Simulation summary

- ilmenite-type MnGeO3 (space group R-3), 300 K: r2SCAN+U median free path ℓ of the phonons that carry heat 54 nm, v_median of heat-carrying phonons 3.9 km/s, median lifetime of heat-carrying phonons 12 ps
- Ba4O3 (space group P-43m), 300 K: r2SCAN+rVV10 median free path ℓ of the phonons that carry heat 44 nm, v_median of heat-carrying phonons 1.7 km/s, median lifetime of heat-carrying phonons 25 ps
- NiMnTeO6 (space group P42nm), at 300 K: r2SCAN+U median free path ℓ of the phonons that carry heat 94 nm, v_median of heat-carrying phonons 4.0 km/s, median lifetime of heat-carrying phonons 21 ps
- Sr2YOsO6 (space group P21/c), at 300 K: r2SCAN median free path ℓ of the phonons that carry heat 27 nm, v_median of heat-carrying phonons 2.9 km/s, median lifetime of heat-carrying phonons 9.1 ps
- Rb2CuBr2Cl2 (space group Cmce), 300 K: r2SCAN+rVV10 median free path ℓ of the phonons that carry heat 10 nm, v_median of heat-carrying phonons 1.6 km/s, median lifetime of heat-carrying phonons 5.3 ps
- CsGa3 (space group I-4m2), 300 K: r2SCAN median free path ℓ of the phonons that carry heat 29 nm, v_median of heat-carrying phonons 2.0 km/s, median lifetime of heat-carrying phonons 13 ps
- CdSbS2Br (space group C2/m), 300 K: r2SCAN+rVV10 median free path ℓ of the phonons that carry heat 8.5 nm, v_median of heat-carrying phonons 1.8 km/s, median lifetime of heat-carrying phonons 5.1 ps